Crystal & Space group & Theory & Result \\
\hline
Y2ZnAl2 & P4/mbm & r2SCAN & unscreened plasma energy of free electrons 2.72 eV; least unscreened plasma energy over polarisations 2.54 eV; lowest plasmon 13.24 eV; plasmonic quality −ε1/ε2 at 633 nm 0.02; sunlight absorbed by an opaque piece 43 %; daylight through a 10 nm film 23 % \\
Ti6CSe2 & C2/m & r2SCAN & formation energy -0.86 eV per atom \\